DyAu8In in P4/m by DFT-PBE → theoretical density 16.01 g cm⁻³, energy above the convex hull of competing phases 14 meV atom⁻¹, Fermi-level density of states 0.36 per eV per atom
Hg2TeSe in P-4m2 by Stillinger-Weber (force field) → atomic volume 30.8 Å^3/atom
Ba3Sr2Ge3 in I4cm by DFT (r2SCAN) → theoretical density 4.64 g cm⁻³, energy of cohesion 3.30 eV/atom, Fermi-level density of states 0.344 per eV per atom
YInN2 in P-4m2 by PBE0 → calculated bandgap 2.25 eV